Computed values

* Hf6C [P-31m], dilute Mo solute: r²SCAN dissolution energy of molybdenum 0.93 eV, molybdenum solution energy E_sol at saturation 1.18 eV, lattice volume change per dissolved molybdenum atom -7.9 Å³